Simulation summary

According to DFT (LDA), Zr2SSeTe2 (P3m1) has a volume of the conventional unit cell of 150.5 Å³, a number of formula units Z of 1 and a volume per atom of 25.08 Å³.
According to DFT-r2SCAN, Ni14 O15 (I4/m, tetragonal) has a unit-cell volume of 530.7 Å³ and a number of atoms in the cell of 58.
According to r²SCAN+rVV10, half-Heusler LiMgSb (F-43m) has a unit cell volume of 289.3 Å³, a number of atoms in the cell of 12 and a volume per atom of 24.11 Å³.
At the DFT-PBEsol level, GaSb (gallium antimonide) (P42/mnm, tetragonal) shows a unit cell volume (Z = 4) of 241.5 Å³.
According to r²SCAN+U, Co1 Ni1 O6 Sm2 (P21/c, monoclinic) has a conventional cell volume of 220.4 Å³ and a number of atoms in the cell of 20.
According to r²SCAN+rVV10, Mo1 S1 Se5 Sn2 (P3m1, trigonal) has a conventional cell volume (Z = 1) of 215.3 Å³ and a volume per atom of 23.92 Å³.
According to DFT-PBEsol, Ba2 Ge1 Mg6 Si2 (Amm2, orthorhombic) has a unit cell volume of 557.6 Å³ and a number of atoms in the cell of 22.
According to r²SCAN+D4, WO3 (tungstic oxide) (P4/nmm, tetragonal) has a unit-cell volume of 111.0 Å³ and a number of atoms in the cell of 8.
According to MACE-MPA-0 (machine-learned potential), Cu2 Ge1 P1 Sr1 (I4mm, tetragonal) has a volume of the unit cell (Z = 2) of 178.2 Å³ and a volume per atom of 17.82 Å³.
According to r²SCAN+rVV10, Cd1 Na2 S2 (Ibam, orthorhombic) has a conventional cell volume (20 atoms) of 462.0 Å³.
At the PET-OMat-S (machine-learned potential) level, Hf1 Ti1 W4 (F-43m, cubic) shows a unit cell volume of 430.3 Å³, a number of formula units Z of 4 and a volume per atom of 17.93 Å³.
At the r²SCAN+rVV10 level, As1 Cu1 O1 Sr2 (P21/m, monoclinic) shows a cell volume (Z = 2) of 209.0 Å³.
At the r²SCAN+D3(BJ) level, CrSiTe3 (chromium silicon telluride) (R-3, rhombohedral) shows a unit cell volume (hexagonal axes, 30 atoms) of 831.8 Å³.
According to AM05, Nb1 V1 W1 (P4/nmm, tetragonal) has a unit cell volume of 91.96 Å³ and a number of atoms in the cell of 6.
At the r²SCAN+rVV10 level, Sc2Hf5Tl2Al2C4 (P-3m1) shows a unit cell volume (15 atoms) of 254.1 Å³ and a volume per atom of 16.94 Å³.
According to DFT-PBEsol, As2 Ga6 In6 P1 Sb9 (P1, triclinic) has a unit cell volume (Z = 1) of 712.1 Å³.